DFT results

HfMnAu₄ (C2/m); OFR2; magnetic moment per formula unit 4.33 μB
Rb₂GeCl₂F₄ (I4/mmm); HSE06; magnetic moment per formula unit 0.00 μB
Th3Bi2N2 (C2/m); r²SCAN; magnetic moment per formula unit 0.00 μB
CaCrF6 (R-3m); GGA-PBEsol (remark: another spin order may be lower); magnetic moment per formula unit 2.0 μB
Cs3KCdSe3 (P31c); r2SCAN+rVV10; magnetic moment per formula unit 0.00 μB
ZnSc₅N₆ (R3m); r²SCAN (remark: the magnetic order is undecided); magnetic moment per formula unit 0.70 μB
defect chalcopyrite ZnGa₂S₄; r2SCAN+rVV10; magnetic moment per formula unit 0.00 μB
Gd₃HfO (P4̄m2); r²SCAN; magnetic moment per formula unit 0.00 μB
ZrFe₄Si₂ (P4₂/mnm); r²SCAN (remark: other calculations of this phase find no net moment); magnetic moment per formula unit 9.08 μB
Nb₂In₂C (P6₃/mmc); r2SCAN+rVV10; magnetic moment per formula unit 0.00 μB
Sr₂NF (R3̄m); r2SCAN+rVV10; magnetic moment per formula unit 0.00 μB
Mn₃FeZn₂Al₂ (Fmmm); r²SCAN (remark: another spin order may be lower); magnetic moment per formula unit 11.36 μB
rock-salt TmAs; GGA-PBEsol (remark: other calculations of this phase find no net moment); magnetic moment per formula unit 1.60 μB
CrCu₂Pd (P4/mmm); r2SCAN+rVV10 (remark: another spin order may be lower); magnetic moment per formula unit 4.21 μB
K₃Bi₂PuS₆ (C2/m); r2SCAN+rVV10; magnetic moment per formula unit 0.00 μB
Au₅Co (Cmmm); MS-PBEl (remark: another spin order may be lower); magnetic moment per formula unit 1.94 μB